Calculated properties

Compound & Symmetry & Theory & R at λ = 450 nm [%] & R at λ = 550 nm [%] & R at λ = 633 nm [%] & R at λ = 650 nm [%] \\
\hline
SnAu$_2$CaGe & P4/nmm, #129 & DFT (r2SCAN) & 50 & 44 & 43 & 46 \\